Q: What does PET-OMAD-S (machine-learned potential) give for AlAsO₄ [Cmmm, No. 65]?
A: The lowest Γ-point phonon frequency excluding acoustic modes (imaginary reported as negative) is 142.1 cm^-1, the isotropically averaged linear thermal expansion coefficient (TEC) at 300 K is 5.940 10⁻⁶/K, the average Grüneisen parameter at 300 K is 1.236, the Cp at 300 K is 100.20 J/(mol K) and the entropy at 298.15 K is 75.78 J/(mol K).